Bi$_2$Ti$_4$O$_{11}$ (bismuth tetratitanate) (space group C2/c), hole carriers; r2SCAN+SOC; largest ratio of power factor to scattering time at room temperature: 9.1 ×10¹⁰ W/(m K² s); largest ratio of power factor to scattering time at 600 K: 15 ×10¹⁰ W/(m K² s); largest ratio of power factor to scattering time at 900 K: 21 ×10¹⁰ W/(m K² s)
CoPdPt2O6 (space group Cmmm); r2SCAN+U; shear modulus: 76.7 GPa; elastic modulus (E): 206 GPa; Poisson coefficient: 0.34; crystallographic density D$_x$: 9.74 g/cc; B: 217 GPa; universal anisotropy factor A$_U$: 1.3
NiZr$_6$Cl$_{15}$ (space group Im-3m); r²SCAN; F$_{vib}$ including zero-point energy at 50 K: 32 meV per atom; F$_{vib}$ including zero-point energy at 100 K: 28 meV per atom; F$_{vib}$ including zero-point energy at 200 K: 10 meV per atom; F$_{vib}$ including zero-point energy at 298 K: -19 meV per atom; F$_{vib}$ including zero-point energy at 600 K: -152 meV per atom; F$_{vib}$ including zero-point energy at 1000 K: -387 meV per atom
Fe$_6$SiB (space group P2$_1$/m), u: 6.3, double counting: fixed, bands: r2scan, kelvin: 600; r2SCAN+DMFT at 600 K with U = 6.3 eV and a fixed double counting, paramagnetic; paramagnetic DMFT band gap: 0.0 eV; max. long-lived local moment m$_z$ (DMFT, PM phase): 1.57 Bohr magnetons; largest single-axis instantaneous local moment from dynamical mean-field theory: 2.24 Bohr magnetons
Y$_4$RhIr$_2$ (space group R-3m); r²SCAN (remark: metallic, and in good metals electrons carry most of the heat); Pugh's ratio B/G: 2.56; speed of sound (longitudinal): 4.22 km/s; sound velocity v$_T$ (shear mode): 2.14 km/s; Debye velocity: 2.40 km/s; characteristic Debye temperature Θ: 253 K; κ$_L$,min: 0.60 W/(m K)
CaCo$_4$In$_6$ (space group I-42m); r²SCAN; d ln M/d ln V: 0.94; B: 80.0 GPa
Fm-3m NaCl(100) on F-43m ZnS(110); r2SCAN+rVV10 with HSE06 band edges; valence-band offset (NaCl minus ZnS): -1.67 eV; conduction-band offset (NaCl minus ZnS): 1.62 eV
La$_2$CuSi$_2$ (space group C2/m), (010)-oriented surface, 8.4 Å thin film; GGA-PBEsol; work function Φ: 3.21 eV
Dy4PdGa12 (space group Im-3m); r²SCAN; spectral reflectance R(λ) at 450 nm: 65 %; spectral reflectance R(λ) at 550 nm: 61 %; spectral reflectance R(λ) at 633 nm: 62 %; spectral reflectance R(λ) at 650 nm: 62 %
Ti$_6$PdGaN$_2$ (space group Fm-3m); r²SCAN; unscreened Drude plasma energy: 2.32 eV; position of the lowest plasmon resonance: 14.51 eV; total solar absorptance of an opaque surface: 46 %; daylight transmittance of a 10 nm film: 17 %; average imaginary part of the interband relative permittivity (800–2500 nm): 29
ErAl$_3$ (erbium trialuminide) (space group R-3m); r²SCAN; elastic constant C$_{11}$: 158 GPa; elastic constant C$_{12}$: 35.4 GPa; elastic constant C$_{13}$: 47.8 GPa; elastic constant C$_{33}$: 181 GPa; elastic constant C$_{44}$: 79.9 GPa; elastic constant C$_{14}$: -1.0 GPa
V$_7$Sn (space group I4/mmm); r²SCAN; elastic constant C$_{11}$: 235 GPa; elastic constant C$_{12}$: 106 GPa; elastic constant C$_{13}$: 104 GPa; elastic constant C$_{33}$: 214 GPa; elastic constant C$_{44}$: 67.0 GPa; elastic constant C$_{66}$: 73.4 GPa
MnSeO$_3$ (manganese selenite) (space group P2$_1$/c); r2SCAN+U; max. phonon frequency: 887 cm^-1; highest long-wavelength LO phonon frequency ω$_{LO}$: 887 cm^-1; ⟨ω$_{ph}$⟩: 335 cm^-1; T$_D$ derived from the average phonon frequency: 643 K; maximum phonon gap: 126 cm^-1; phonon zero-point energy E$_{ZP}$: 62.3 meV per atom
Na2SnSeTe (space group P21/m); r²SCAN; ΔH$_f$: -0.85 eV/atom
V$_6$Mn$_4$CoPd (space group I4/mmm); r²SCAN (remark: doubtful); softest optical mode frequency at q = 0 (negative if unstable): 105.7 cm^-1
BaCoO$_3$ (barium cobaltite) (space group C2); HSE06; calculated energy band gap: 2.03 eV
Ca$_3$PBr$_3$ (space group I4$_1$32); r2SCAN+rVV10; E(VB) − E(VB−1): 0.00 eV
HfS (hafnium monosulfide) (space group I4$_1$md), keeping the TiS lattice; HSE06; softest optical mode frequency at q = 0 (negative if unstable): 157.2 cm^-1
La$_4$IrSn (space group P2$_1$/m); r²SCAN; crystallographic density D$_x$: 7.35 g/cc
HgInPSe (space group R3m); r2SCAN+rVV10; ΔH$_f$: -0.31 eV/atom
Ge$_5$SSe$_3$Te (space group R3m), (11-20)-oriented surface, 5.9 Å thin film; GGA-PBEsol; CBM depth below vacuum: 4.27 eV
413 MAX phase AlTi$_4$N$_3$(0001)/β-SiB$_3$(110); r2SCAN+rVV10 (remark: this method failed a lab check: work of separation); work of separation per unit area: 4.14 J/m^2
AuIn$_2$(111)/1L-GaSe contact; r2SCAN+rVV10 with HSE06 band edges (remark: this method failed a lab check: a barrier's change between two contacts, against spectra); Schottky barrier Φ$_n$: 0.762 eV; Schottky barrier Φ$_p$: 2.226 eV
RbLi2AsSe4 (space group I-42m, #121); r2SCAN+SOC; depth of the split-off band below the valence-band maximum: 0.21 eV; spin splitting of the valence band: 27 meV; coefficient α of the SOC-induced valence-band spin splitting: 0.28 eV Å; spin-orbit-induced spin splitting in the conduction band: 0.00 meV
C$_8$H$_{12}$IN$_3$ (space group P-1); r2SCAN+rVV10; V$_{zz}$(I): -2.28 ×10²¹ V/m²; iodine electric field gradient (EFG) asymmetry parameter: 0.62; magnitude of the I quadrupole coupling constant: 37.9 MHz; position of the highest-frequency peak in the iodine NQR spectrum: 10.7 MHz
aragonite-type lanthanum borate; r2SCAN shifted to the HSE06 gap; direct optical absorption onset E$_{onset}$ at 1 μm⁻¹: 6.79 eV; calculated absorption onset energy minus bandgap: 0.11 eV; direct optical absorption onset E$_{onset}$ at 10 μm⁻¹: 7.05 eV; direct optical absorption coefficient α at λ = 589 nm: 0.00 per μm; ideal solar cell efficiency η (thickness L = 0.5 μm, direct absorption): 0.0 %
CoO$_2$ (cobalt dioxide) (space group Pbcn); r2SCAN+U; magnetic moment at the Co site: 0.22 Bohr magnetons; magnetic moment at the O site: 0.36 Bohr magnetons
In$_4$GaAs$_2$Bi$_3$ (space group R3m); GGA-PBEsol; average volume per atom: 32.6 Å3/atom
HfZrAu$_2$Ga$_2$ (space group P-6m2); r²SCAN; elastic constant C$_{11}$: 249 GPa; elastic constant C$_{12}$: 130 GPa; elastic constant C$_{13}$: 89.8 GPa; elastic constant C$_{33}$: 185 GPa; elastic constant C$_{44}$: 80.1 GPa
La2NiTiO6 (space group R-3), (11-20) surface, 8.3 Å film; HSE06 (remark: not the ground state); highest spin moment of any atom: 1.727 Bohr magnetons
Pb0.25Mn0.75S (space group Fm-3m), random alloy; r2SCAN+rVV10; average Pb–S nearest-neighbor distance: 2.89 angstrom; average Mn–S nearest-neighbor distance: 2.65 angstrom
Ba$_2$InGe (space group P2$_1$/m); r²SCAN; average volume per atom: 37.5 Å3/atom